First-principles data

[HSE06] tetragonal tin(IV) sulfide (SnS2) (I41/amd, tetragonal): calculated widest DOS gap near the Fermi level E_F = 2.013 eV, calculated HOMO-LUMO gap = 2.013 eV [observed: SnS2 (hexagonal, P-3m1): band gap 2.22 eV (300 K)]
[HSE06+D3(BJ)] monoclinic BrSbTe (C2/m, monoclinic): calculated widest DOS gap near the Fermi level E_F = 1.193 eV, calculated HOMO-LUMO gap = 1.193 eV
[HSE06] K2P2O5F2 (C2/c), Si substituting for P, 1 in 8: calculated widest DOS gap near the Fermi level E_F = 4.342 eV, calculated HOMO-LUMO gap = 2.578 eV, M_tot per cell = 1 Bohr magnetons, maximum spin magnetic moment on a single atom = 0.449 Bohr magnetons
[CAM-B3LYP] tetragonal calcium tungsten oxide (CaWO4) (I41/amd, tetragonal), vanadium incorporated on the tungsten sublattice, 1-in-6 replacement: calculated widest DOS gap near the Fermi level E_F = 4.534 eV, calculated HOMO-LUMO gap = 3.949 eV, M_tot per cell = 1 Bohr magnetons, maximum spin magnetic moment on a single atom = 0.279 Bohr magnetons
[HSE06] rhombohedral STeZn2 (R3m, rhombohedral): calculated widest DOS gap near the Fermi level E_F = 1.269 eV, calculated HOMO-LUMO gap = 1.269 eV [observed: ZnS0.5Te0.5 (alloy): band gap 2.36 eV]
[DD-RSH-CAM] SrMoO4 (C2/c), Au substituting for Mo, 1 in 4: calculated widest DOS gap near the Fermi level E_F = 3.186 eV, calculated HOMO-LUMO gap = 3.186 eV, M_tot per cell = 3 Bohr magnetons, maximum spin magnetic moment on a single atom = 0.767 Bohr magnetons
[r²SCAN] Sc2S3 (Fddd), Te substituting for S (site 1 of 2), 1 in 24: calculated widest DOS gap near the Fermi level E_F = 1.067 eV, calculated HOMO-LUMO gap = 1.067 eV [observed: undoped Sc2S3 (Fddd): band gap 2.78 eV]
[HSE06+D3(BJ)] orthorhombic AgHS (Aem2, orthorhombic): calculated widest DOS gap near the Fermi level E_F = 2.832 eV, calculated HOMO-LUMO gap = 2.832 eV